amorphous Sb19Se47S34
functional: r2SCAN+rVV10
remark: a learned potential made the glass; this method failed its lab check; its conductivities tend to be low
κ_AF at 300 K: 0.140 W m⁻¹ K⁻¹
heat diffusivity at 300 K: 0.105 mm²/s

amorphous C42Si35H23 at 2.383 g/cm³
functional: r2SCAN+rVV10
remark: a learned potential made the glass; this method failed its lab check; its conductivities tend to be low
κ_AF at 300 K: 1.04 W m⁻¹ K⁻¹
heat diffusivity at 300 K: 0.530 mm²/s